r²SCAN + SOC run on Cd3Te2S in P3m1 (remark: The undoped crystal's own electrons and holes change the coefficient by 10 μV/K or more up to 10¹⁸ per cm³ at 600 K and up to 10¹⁹ at 900 K, and the second set's often at heavier doping and lower temperature too. Those values, of which some even have their sign reversed, hang on the gap, and on giving electrons and holes the same relaxation time. r2SCAN usually makes a gap too narrow. HSE06 gives these bands a gap of 0.70 eV) finished: Seebeck coefficient S of the undoped material at 300 K = -240 μV/K, Seebeck coefficient S of the undoped material at 600 K = -156 μV/K, Seebeck coefficient S of the undoped material at 900 K = -128 μV/K
r²SCAN + SOC run on Rb2HgSnTe4 in I-42m (remark: The undoped crystal's own electrons and holes change the coefficient by 10 μV/K or more up to 10¹⁸ per cm³ at 600 K and up to 10¹⁹ at 900 K, and the second set's often at heavier doping and lower temperature too. Those values, of which some even have their sign reversed, hang on the gap, and on giving electrons and holes the same relaxation time. r2SCAN usually makes a gap too narrow. HSE06 gives these bands a gap of 1.00 eV) finished: Seebeck coefficient S of the undoped material at 300 K = -580 μV/K, Seebeck coefficient S of the undoped material at 600 K = -315 μV/K, Seebeck coefficient S of the undoped material at 900 K = -230 μV/K
HSE06 + SOC run on As in Cmce finished: undoped c-axis Seebeck coefficient at 300 K = 15 μV/K, undoped c-axis Seebeck coefficient at 600 K = 34 μV/K, undoped c-axis Seebeck coefficient at 900 K = 32 μV/K
r²SCAN + SOC run on AlSiTe in R-3m (remark: The undoped crystal's own electrons and holes change the coefficient by 10 μV/K or more up to 10¹⁸ per cm³ at 900 K, and the second set's often at heavier doping and lower temperature too. Those values hang on the gap, and on giving electrons and holes the same relaxation time. r2SCAN usually makes a gap too narrow. HSE06 gives these bands a gap of 1.44 eV) finished: Seebeck coefficient S of the undoped material at 600 K = 192 μV/K, Seebeck coefficient S of the undoped material at 900 K = 71 μV/K
HSE06 + SOC run on Cs2P3 in Fmmm finished: undoped a-axis Seebeck coefficient at 900 K = -128 μV/K, thermopower S (undoped, b direction, 900 K) = 215 μV/K, undoped c-axis Seebeck coefficient at 900 K = -280 μV/K
r²SCAN + SOC run on AlCdCuS3 in Cm (remark: The undoped crystal's own electrons and holes change the coefficient by 10 μV/K or more up to 10¹⁸ per cm³ at 900 K, and the second set's often at heavier doping and lower temperature too. Those values hang on the gap, and on giving electrons and holes the same relaxation time. r2SCAN usually makes a gap too narrow. HSE06 gives these bands a gap of 1.93 eV) finished: Seebeck coefficient S of the undoped material in its most conductive direction at 600 K = -219 μV/K, Seebeck coefficient S of the undoped material in its most conductive direction at 900 K = -144 μV/K, undoped Seebeck coefficient along the second-best conducting direction at 600 K = -795 μV/K, undoped Seebeck coefficient along the second-best conducting direction at 900 K = -564 μV/K, 600 K undoped thermopower along the axis of third-highest σ = -916 μV/K, 900 K undoped thermopower along the axis of third-highest σ = -627 μV/K
r²SCAN + SOC run on MgAgAs-type PdErSb (remark: The undoped crystal's own electrons and holes change the coefficient by 10 μV/K or more up to 10¹⁸ per cm³ at 300 K, up to 10¹⁹ at 600 K and up to 10²⁰ at 900 K, and the second set's often at heavier doping and lower temperature too. Those values hang on the gap, and on giving electrons and holes the same relaxation time. In the DFT code and without spin-orbit coupling, HSE06 gives these bands a gap of 0.43 eV) finished: Seebeck coefficient S of the undoped material at 300 K = 112 μV/K, Seebeck coefficient S of the undoped material at 600 K = 40 μV/K, Seebeck coefficient S of the undoped material at 900 K = 20 μV/K
r²SCAN + SOC run on Bi2Te2S in P21/m (remark: The undoped crystal's own electrons and holes change the coefficient by 10 μV/K or more up to 10¹⁹ per cm³ at 300 K, up to 10²⁰ at 600 K and up to 10²¹ at 900 K, and the second set's often at heavier doping and lower temperature too. Those values, of which some even have their sign reversed, hang on the gap, and on giving electrons and holes the same relaxation time. r2SCAN usually makes a gap too narrow. HSE06 gives these bands a gap of 0.18 eV) finished: 300 K undoped thermopower along the axis of third-highest σ = 5 μV/K, 600 K undoped thermopower along the axis of third-highest σ = 13 μV/K, 900 K undoped thermopower along the axis of third-highest σ = 44 μV/K
HSE06 + SOC run on AuGeP in C2 finished: 300 K undoped thermopower along the axis of third-highest σ = 473 μV/K, 600 K undoped thermopower along the axis of third-highest σ = 437 μV/K, 900 K undoped thermopower along the axis of third-highest σ = 329 μV/K
r²SCAN + SOC run on InSb2Se in C2/m (remark: The undoped crystal's own electrons and holes change the coefficient by 10 μV/K or more up to 10¹⁹ per cm³ at 300 K, up to 10²⁰ at 600 K and up to 10²⁰ at 900 K, and the second set's often at heavier doping and lower temperature too. Those values hang on the overlap, and on giving electrons and holes the same relaxation time. r2SCAN can close a real gap. HSE06 gives these bands a gap of 0.17 eV) finished: 300 K undoped thermopower along the axis of third-highest σ = 8 μV/K, 600 K undoped thermopower along the axis of third-highest σ = -14 μV/K, 900 K undoped thermopower along the axis of third-highest σ = -15 μV/K
r²SCAN + SOC run on InTeSe3 in P21/m (remark: The undoped crystal's own electrons and holes change the coefficient by 10 μV/K or more up to 10²¹ per cm³ at 300 K, up to 10²¹ at 600 K and up to 10²¹ at 900 K, and the second set's often at heavier doping and lower temperature too. Those values hang on the overlap, and on giving electrons and holes the same relaxation time. r2SCAN can close a real gap. HSE06 gives these bands no gap) finished: Seebeck coefficient S of the undoped material at 300 K = 4 μV/K, Seebeck coefficient S of the undoped material at 600 K = 12 μV/K, Seebeck coefficient S of the undoped material at 900 K = 18 μV/K
r²SCAN + SOC run on BeHg3Te4 in P-43m (remark: The undoped crystal's own electrons and holes change the coefficient by 10 μV/K or more up to 10¹⁹ per cm³ at 600 K and up to 10¹⁹ at 900 K, and the second set's often at heavier doping and lower temperature too. Those values, of which some even have their sign reversed, hang on the gap, and on giving electrons and holes the same relaxation time. r2SCAN usually makes a gap too narrow. HSE06 gives these bands a gap of 0.63 eV) finished: Seebeck coefficient S of the undoped material at 300 K = -395 μV/K, Seebeck coefficient S of the undoped material at 600 K = -191 μV/K, Seebeck coefficient S of the undoped material at 900 K = -136 μV/K